Calculated properties

Task: estimate the HSE06 result for RbInW2O8 (space group P-3m1).
Answer: unit-cell volume 233.9 Å³ and number of atoms in the cell 12

Q: What does r2SCAN+rVV10 give for Gd4SiCl6 (space group Pbam)?
A: The unit-cell volume (Z = 2) is 680.5 Å³ and the volume per atom is 30.93 Å³.

Task: estimate the MACE-MPA-0 (machine-learned potential) result for VCr8 intermetallic (space group I4/mmm).
Answer: unit-cell volume 215.5 Å³ and number of atoms in the cell 18

Task: estimate the r2SCAN+rVV10 result for Cs9Cr2P4H5 (space group I4/mmm).
Answer: unit-cell volume (40 atoms) 1316 Å³ and volume per atom 32.89 Å³

Q: What does GGA-PBEsol give for Hf2Rh2Au intermetallic (space group P4/mbm)?
A: The unit-cell volume (10 atoms) is 172.9 Å³.

Task: estimate the HSE06 result for Sc3Ru2Al (space group P4/mmm).
Answer: unit-cell volume (6 atoms) 104.1 Å³

Q: What does r²SCAN give for SmGd3Al4O12 (samarium gadolinium aluminum oxide) (space group Pm)?
A: The unit-cell volume is 207.8 Å³ and the number of atoms in the cell is 20.

Q: What does SevenNet-0 (machine-learned potential) give for Zn4HfSiO8 (space group I-4)?
A: The unit-cell volume is 362.9 Å³ and the number of formula units Z is 2.

Q: What does SOGGA give for Pb2SnSi3C6 (space group P1)?
A: The unit-cell volume is 164.9 Å³ and the number of formula units Z is 1.

Q: What does GGA-PBEsol give for TaTi2Ni3Al18 intermetallic (space group C2)?
A: The unit-cell volume (Z = 2) is 710.8 Å³ and the volume per atom is 14.81 Å³.

Task: estimate the GFN1-xTB (tight binding) result for Ga5AlN6 (gallium aluminum nitride) (space group Cm).
Answer: unit-cell volume 308.4 Å³, number of atoms in the cell 24 and volume per atom 12.85 Å³

Q: What does LDA give for In2Ga4AlSb7 (indium gallium aluminum antimonide) (space group Imm2)?
A: The unit-cell volume is 826.4 Å³ and the number of atoms in the cell is 28.

Q: What does SCAN give for In2NAs (space group P-4m2)?
A: The unit-cell volume is 84.76 Å³, the number of formula units Z is 1 and the volume per atom is 21.19 Å³.

Q: What does r²SCAN give for Ba2Pt4GeAs3 (space group P-4m2)?
A: The unit-cell volume (Z = 1) is 210.2 Å³ and the volume per atom is 21.02 Å³.

Task: estimate the GGA-PBEsol result for Cu2ZnSiS4 (space group Ama2).
Answer: unit-cell volume (32 atoms) 562.9 Å³ and volume per atom 17.59 Å³

Q: What does r2SCAN+rVV10 give for Cd4ZnTe5 (cadmium zinc telluride) (space group I-4)?
A: The unit-cell volume is 663.4 Å³ and the number of formula units Z is 2.